Calculated properties

[r2SCAN] YAgZnIn (F-43m): absorption cross section per unit volume of a small sphere in water from 400 to 700 nm = 15 μm²/μm³, absorption cross section per unit volume of a small sphere in water from 700 to 1350 nm = 4.7 μm²/μm³
[r2SCAN] MgRuGe (Pnma): absorption cross section per unit volume of a small sphere in water from 400 to 700 nm = 15 μm²/μm³, absorption cross section per unit volume of a small sphere in water from 700 to 1350 nm = 5.1 μm²/μm³
[r2SCAN] Ni2ZnSi (P4/mmm): absorption cross section per unit volume of a small sphere in water from 400 to 700 nm = 21 μm²/μm³, absorption cross section per unit volume of a small sphere in water from 700 to 1350 nm = 6.4 μm²/μm³
[r2SCAN] LaNiIn2 (Cmcm): absorption cross section per unit volume of a small sphere in water from 400 to 700 nm = 16 μm²/μm³, absorption cross section per unit volume of a small sphere in water from 700 to 1350 nm = 5.2 μm²/μm³
[r2SCAN] ordered Sr0.5Ca0.5Sn (Pmc2_1): absorption cross section per unit volume of a small sphere in water from 400 to 700 nm = 12 μm²/μm³, absorption cross section per unit volume of a small sphere in water from 700 to 1350 nm = 3.9 μm²/μm³
[r²SCAN+rVV10] SrCaSn2As2 (P4mm): absorption cross section per unit volume of a small sphere in water from 400 to 700 nm = 21 μm²/μm³, absorption cross section per unit volume of a small sphere in water from 700 to 1350 nm = 9.4 μm²/μm³
[r2SCAN] SrNi4Ga2 (I4/mcm): absorption cross section per unit volume of a small sphere in water from 400 to 700 nm = 23 μm²/μm³, absorption cross section per unit volume of a small sphere in water from 700 to 1350 nm = 5.8 μm²/μm³
[r2SCAN] MgZn6Ga6 (P6/mmm): absorption cross section per unit volume of a small sphere in water from 400 to 700 nm = 3.9 μm²/μm³, absorption cross section per unit volume of a small sphere in water from 700 to 1350 nm = 1.2 μm²/μm³
[r2SCAN] MgAgAuAl (F-43m): absorption cross section per unit volume of a small sphere in water from 400 to 700 nm = 9.2 μm²/μm³, absorption cross section per unit volume of a small sphere in water from 700 to 1350 nm = 6.1 μm²/μm³
[r2SCAN] ordered Hf0.5Zr0.5Rh (Amm2): absorption cross section per unit volume of a small sphere in water from 400 to 700 nm = 13 μm²/μm³, absorption cross section per unit volume of a small sphere in water from 700 to 1350 nm = 5.6 μm²/μm³
[r2SCAN] Mg6Au5 (Immm): absorption cross section per unit volume of a small sphere in water from 400 to 700 nm = 11 μm²/μm³, absorption cross section per unit volume of a small sphere in water from 700 to 1350 nm = 2.2 μm²/μm³
[r2SCAN] Ca3MgGa2 (P4/mmm): absorption cross section per unit volume of a small sphere in water from 400 to 700 nm = 29 μm²/μm³, absorption cross section per unit volume of a small sphere in water from 700 to 1350 nm = 4.9 μm²/μm³
[r2SCAN] Sc2RhAg (P4/mmm): absorption cross section per unit volume of a small sphere in water from 400 to 700 nm = 23 μm²/μm³, absorption cross section per unit volume of a small sphere in water from 700 to 1350 nm = 7.7 μm²/μm³
[r2SCAN] ordered YAs0.8P0.2 (I4/m): absorption cross section per unit volume of a small sphere in water from 400 to 700 nm = 12 μm²/μm³, absorption cross section per unit volume of a small sphere in water from 700 to 1350 nm = 3.8 μm²/μm³
[r2SCAN] YTh2P3 (Immm): absorption cross section per unit volume of a small sphere in water from 400 to 700 nm = 8.2 μm²/μm³, absorption cross section per unit volume of a small sphere in water from 700 to 1350 nm = 21 μm²/μm³
[r2SCAN] NiPdPtCu (P4mm): absorption cross section per unit volume of a small sphere in water from 400 to 700 nm = 16 μm²/μm³, absorption cross section per unit volume of a small sphere in water from 700 to 1350 nm = 3.3 μm²/μm³